Computed values

Task: estimate the HSE06 hybrid DFT result for CaMoO3 (P21/c).
Answer: sizes of the largest moments within atomic spheres (Mo) 1.01 μB

Q: What does DFT (PBEsol) give for triclinic ordered SiMo0.5W0.5O5 (P-1, triclinic)?
A: The energy of formation is -2.34 eV per atom.

Task: estimate the DFT (PBEsol) result for tetragonal Al3Cu2Rh (P4/mmm, tetragonal).
Answer: lowest optical phonon at the zone centre (negative if imaginary) 116.4 cm⁻¹

Q: What does r2SCAN meta-GGA give for rhombohedral Sn2Rh4Sc (R-3m, rhombohedral)?
A: The wavelength (dip in reflectance) is 480 nm and the reflectance (dip in reflectance) is 41 %.

Q: What does DFT (PBEsol) give for monoclinic GaCuAg2F6 (C2/m, monoclinic) (remark: doubtful)?
A: The mean electronic relative permittivity is 4.000 and the long-wavelength refractive index (mean over directions) is 2.000.

Q: What does DFT (PBEsol) give for orthorhombic CrCuO2 (Cmcm, orthorhombic) (-3% uniaxial strain along [100])?
A: The longest distance from Cu to its first shell of neighbours is 1.838 Å and the mean transverse strain is 0.638 %.

Task: estimate the Boltzmann equation in the hybrid HSE06 result for tetragonal VGdO4 (I4_1/amd, tetragonal).
Answer: share of the lattice thermal conductivity that is tunnelling between modes at 300 K by the Boltzmann equation in HSE06 5.00 % and mean width of the phonons, as a share of their frequency, in HSE06 at 300 K 1.9 %

Task: estimate the r2SCAN+U result for tetragonal CrFeCoO4 (P4_1, tetragonal).
Answer: energy above hull 11 meV/atom and density 5.26 g/cm³

Task: estimate the r2SCAN meta-GGA result for monoclinic In4Au2Ca3 (C2/m, monoclinic).
Answer: elastic constant (C46) -5.4 GPa

Q: What does r2SCAN meta-GGA give for an yttrium-on-hafnium substitution neighboring an oxygen vacancy defect in hafnon (HfSiO4)?
A: The metastable transition level above valence band (+1/0) is 2.88 eV and the metastable transition level above valence band (0/-1) is 2.63 eV.

Task: estimate the r2SCAN shifted to the HSE06 gap result for tetragonal KClF4 (I4/mcm, tetragonal).
Answer: refractive index at long wavelengths 1.61, electronic permittivity 2.60, refractive index at 589 nm 1.64, birefringence at long wavelengths 0.181, birefringence at 589 nm 0.195 and Abbe number 33

Task: estimate the r2SCAN meta-GGA result for ScMg2Zn3 (P-3m1) (remark: metallic, and in good metals electrons carry most of the heat).
Answer: bulk over shear modulus 1.76, longitudinal sound speed 5.06 km/s, transverse sound speed 2.87 km/s, mean sound speed 3.19 km/s, Debye temperature 367 K and minimum lattice thermal conductivity 0.89 W/(m K)